DFT results

DFT (PBEsol) predicts that Zr3Cu4Si4 (Immm, #71) has a volume of the conventional unit cell (Z = 2) of 321.2 Å³.
DFT (PBEsol) gives Hg4ZnSeTe4 (R3m, #160) a volume of the conventional unit cell (hexagonal axes) of 960.3 Å³, a number of atoms in the cell of 30 and a volume per atom of 32.01 Å³.
MACE-MPA-0 (machine-learned potential) predicts that BaFe2SnO6 (P4/mmm, #123) has a volume of the conventional unit cell (Z = 1) of 125.5 Å³.
DFT (PBE) gives CaPd2Ge2 (I4/mmm) a volume of the conventional unit cell of 193.0 Å³, a number of formula units Z of 2 and a volume per atom of 19.30 Å³.